First-principles data

Calculations on LiCdBO3 in P-1 with r2SCAN yield a field gradient Vzz (B) of 2.74 ×10²¹ V/m², a field gradient's asymmetry (B) of 0.10, a quadrupole coupling size (B) of 2.69 MHz and a highest NQR line (B) of 1.34 MHz. With r2SCAN+rVV10, we obtain for RuSe2 in C2/m a field gradient Vzz (Ru) of 9.04 ×10²¹ V/m², a field gradient's asymmetry (Ru) of 0.11, a quadrupole coupling size (Ru) of 101 MHz and a highest NQR line (Ru) of 30.1 MHz. Calculations on apatite-type NaSr3Y(PO4)3F in P-3 with r2SCAN yield a field gradient Vzz (Na) of -1.20 ×10²¹ V/m², a field gradient's asymmetry (Na) of 0.00, a quadrupole coupling size (Na) of 3.01 MHz, a highest NQR line (Na) of 1.51 MHz, a field gradient Vzz (Sr) of 5.04 ×10²¹ V/m² and a field gradient's asymmetry (Sr) of 0.41. Calculations on Ti4AgBi in Cmmm with r2SCAN yield a field gradient Vzz (Ag) of -14.6 ×10²¹ V/m², a field gradient's asymmetry (Ag) of 0.07, a field gradient Vzz (Bi) of -15.7 ×10²¹ V/m², a field gradient's asymmetry (Bi) of 0.02, a quadrupole coupling size (Bi) of 160 MHz and a highest NQR line (Bi) of 26.7 MHz. With r2SCAN+U, we obtain for RbNaUBr6 in P-31c a field gradient Vzz (Rb) of -0.77 ×10²¹ V/m², a field gradient's asymmetry (Rb) of 0.00, a quadrupole coupling size (Rb) of 2.49 MHz, a highest NQR line (Rb) of 1.24 MHz, a field gradient Vzz (Na) of 0.067 ×10²¹ V/m² and a field gradient's asymmetry (Na) of 0.00. Calculations on Ag4In5Ga2 in P-1 with r2SCAN yield a field gradient Vzz (Ga) of -5.12 ×10²¹ V/m², a field gradient's asymmetry (Ga) of 0.17, a quadrupole coupling size (Ga) of 21.1 MHz and a highest NQR line (Ga) of 10.6 MHz. With r2SCAN+rVV10, we obtain for C4H10Cu2I2N2 in C2/c a field gradient Vzz (N) of -7.68 ×10²¹ V/m², a field gradient's asymmetry (N) of 0.14, a quadrupole coupling size (N) of 3.80 MHz, a highest NQR line (N) of 2.98 MHz, a field gradient Vzz (Cu) of -5.12 ×10²¹ V/m² and a field gradient's asymmetry (Cu) of 0.20. With r2SCAN+rVV10, we obtain for CsMnSe2 in C2/c a field gradient Vzz (Cs) of -2.49 ×10²¹ V/m², a field gradient's asymmetry (Cs) of 0.75, a quadrupole coupling size (Cs) of 0.207 MHz, a highest NQR line (Cs) of 0.042 MHz, a field gradient Vzz (Mn) of 2.44 ×10²¹ V/m² and a field gradient's asymmetry (Mn) of 0.38. With r2SCAN+rVV10, we obtain for RbSnSbTe3 in P21/m a field gradient Vzz (Sb) of -2.50 ×10²¹ V/m², a field gradient's asymmetry (Sb) of 0.67, a quadrupole coupling size (Sb) of 32.8 MHz and a highest NQR line (Sb) of 9.17 MHz. Calculations on saltonseaite (K3NaMnCl6) in R-3c with r2SCAN+U+rVV10 yield a field gradient Vzz (Cl) of 4.28 ×10²¹ V/m², a field gradient's asymmetry (Cl) of 0.25, a quadrupole coupling size (Cl) of 8.45 MHz and a highest NQR line (Cl) of 4.27 MHz. Calculations on Y5SiBi4 in I4/m with r2SCAN+rVV10 yield a field gradient Vzz (Si) of 1.41 ×10²¹ V/m², a field gradient's asymmetry (Si) of 0.00, a field gradient Vzz (Bi) of 5.50 ×10²¹ V/m², a field gradient's asymmetry (Bi) of 0.09, a quadrupole coupling size (Bi) of 56.2 MHz and a highest NQR line (Bi) of 9.35 MHz. With r2SCAN, we obtain for Y2Mg3Al2 in Cmmm a field gradient Vzz (Y) of -3.93 ×10²¹ V/m², a field gradient's asymmetry (Y) of 0.18, a field gradient Vzz (Al) of 1.66 ×10²¹ V/m², a field gradient's asymmetry (Al) of 0.40, a quadrupole coupling size (Al) of 5.90 MHz and a highest NQR line (Al) of 1.72 MHz.